DFT results

Within PBE, cubic SrNbO3 is found to have a unit-cell volume of 67.01 Å³, a number of atoms in the cell of 5 and a volume per atom of 13.40 Å³.
CsNa2BiSe4 (space group I-42m) was studied in HSE06, where its unit-cell volume equals 564.6 Å³ and its number of atoms in the cell equals 16.
Within r2SCAN+D3(BJ)-ATM, Zr8N3O2 (space group C2/m) is found to have a unit-cell volume (26 atoms) of 382.6 Å³.
Within r2SCAN, ReB3 (space group P6_3/mmc) is found to have a unit-cell volume (Z = 4) of 142.9 Å³.
MnScO3 (space group P2_1/c) was studied in PBE, where its unit-cell volume (20 atoms) equals 215.6 Å³ and its volume per atom equals 10.78 Å³.
Within r2SCAN, Th5Sn3 (space group P6_3/mcm) is found to have a unit-cell volume of 500.6 Å³, a number of atoms in the cell of 16 and a volume per atom of 31.29 Å³.
AuIn7Ga24O48 (space group P1) was studied in HSE06, where its unit-cell volume (Z = 1) equals 914.4 Å³.
Within r2SCAN+rVV10, RbAg7Br12 (space group Im-3) is found to have a unit-cell volume of 1072 Å³ and a number of formula units Z of 2.
Within rVV10, CaAl2S4 (space group R-3m) is found to have a unit-cell volume (hexagonal axes) of 475.1 Å³ and a number of atoms in the cell of 21.
Cd5S2Te3 (space group I-4m2) was studied in MACE-MPA-0 (machine-learned potential), where its unit-cell volume equals 643.8 Å³, its number of formula units Z equals 2 and its volume per atom equals 32.19 Å³.
orthorhombic TbMnO3 was studied in B3LYP, where its unit-cell volume equals 235.2 Å³, its number of atoms in the cell equals 20 and its volume per atom equals 11.76 Å³.
Ta2WTi2 (space group I4mm) was studied in r2SCAN, where its unit-cell volume (Z = 2) equals 170.9 Å³.
KHoO2 (space group R-3m) was studied in r2SCAN+rVV10, where its unit-cell volume (hexagonal axes) equals 187.0 Å³ and its number of formula units Z equals 3.
NiRh3Si8 (space group Pm-3m) was studied in r2SCAN, where its unit-cell volume (12 atoms) equals 173.5 Å³.
Within r2SCAN, C15 ZrV2 is found to have a unit-cell volume (Z = 8) of 394.1 Å³.
4H-ZnS (space group P63mc) was studied in Stillinger-Weber (force field), where its unit-cell volume equals 158.0 Å³, its number of atoms in the cell equals 8 and its volume per atom equals 19.75 Å³.